Computed values

Task: estimate the r2SCAN with spin–orbit coupling result for free carriers (electrons) in tetragonal CsF5PdRb2 in P4/mbm (remark: The electrons are so heavy that they may hop rather than move in bands, which the calculation assumes).
Answer: highest power factor over relaxation time (300 K) 1.7 ×10¹⁰ W/(m K² s), highest power factor over relaxation time (600 K) 0.89 ×10¹⁰ W/(m K² s) and highest power factor over relaxation time (900 K) 0.60 ×10¹⁰ W/(m K² s)

Q: What does r2SCAN+rVV10 give for C12H14CoLiN10O2 in C2/c?
A: The elastic constant (C11) is 41.0 GPa, the elastic constant (C12) is 12.0 GPa, the elastic constant (C13) is 25.9 GPa, the elastic constant (C22) is 16.1 GPa, the elastic constant (C23) is 16.5 GPa and the elastic constant (C33) is 37.6 GPa.

Task: estimate the r2SCAN+rVV10 result for Cs4NaCuO2Se in P4/mmm.
Answer: calculated least direct gap 1.11 eV

Task: estimate the HSE06 with spin–orbit coupling result for hole transport in monoclinic As2BK3 in C2/c.
Answer: Seebeck coefficient at 900 K (doping 1e+18 per cm³) 692 μV/K, Seebeck coefficient at 900 K (doping 1e+19 per cm³) 494 μV/K, Seebeck coefficient at 900 K (doping 1e+20 per cm³) 302 μV/K and Seebeck coefficient at 900 K (doping 1e+21 per cm³) 136 μV/K

Task: estimate the DFT (r2SCAN) result for RaFeN3 in Cmcm.
Answer: net moment 0.0 μB/atom

Q: What does hybrid DFT (HSE06) give for rhombohedral AgGaSrZn in R3m?
A: The elastic constant C13 is 18.61 GPa, the elastic constant C33 is 64.01 GPa, the elastic constant C44 is 11.76 GPa, the Poisson's ratio (Hill average) is 0.291, the longitudinal speed of sound in a polycrystal is 3.511 km/s and the transverse speed of sound in a polycrystal is 1.905 km/s.

Q: What does r2SCAN+rVV10 give for the (100) surface of P2S7 in P21/c (ending in S over S)?
A: The tensile surface stress averaged over directions is 0.0 N/m.

Q: What does hybrid DFT (HSE06) give for orthorhombic Ag2CdGeS4 in Pna21?
A: The electronic permittivity is 5.70, the refractive index is 2.39, the birefringence is 0.046, the reflectance below the gap is 0.168 and the electronic polarisability is 26.9 Å³ per formula unit.